Calculated properties

Compound, Symmetry, Theory, Remark, Highest optical phonon frequency at Γ [cm-1]
ZrTiZnIn, "P4mm, tetragonal", PET-OMat-S (machine-learned potential), without LO-TO splitting, 214
HfMnSi, "Pnma, orthorhombic", r²SCAN, without LO-TO splitting, 391